Task: estimate the DFT-PBEsol result for beta-molybdenum digermanide (element: Ge).
Answer: V_zz(Ge) -0.55 10²¹ V/m², asymmetry parameter of the electric field gradient at the germanium site 0.00, quadrupole coupling of ⁷³Ge 2.60 MHz and frequency of ⁷³Ge's highest NQR line 0.43 MHz